V4NiCuO12 [C2]; r²SCAN+U; bulk modulus B: 73 GPa
Al3Pt5 [Cmmm]; r2SCAN; bulk modulus B: 225 GPa
Ni10ScSr [Pmmm]; r2SCAN; bulk modulus B: 145 GPa
C24H26N2O14Zn2 [P-1]; r²SCAN+rVV10; bulk modulus B: 26 GPa
AuPd3O6 [Cmmm]; r2SCAN; bulk modulus B: 186 GPa
Zn4W2TiSc5 [I4mm]; PET-OMat-S (machine-learned potential); bulk modulus B: 87 GPa
VSc6Te2 [P-62m]; r2SCAN; bulk modulus B: 64 GPa
SnPtTe [P213]; r2SCAN; bulk modulus B: 107 GPa
Mo3V2Ta2 [C2/m]; r2SCAN; bulk modulus B: 227 GPa
Mn2CoPb [Imm2]; r2SCAN; bulk modulus B: 80 GPa
CoNiSi4 [R-3m]; r2SCAN; bulk modulus B: 188 GPa
IrInO4 [P21/c]; r2SCAN; bulk modulus B: 205 GPa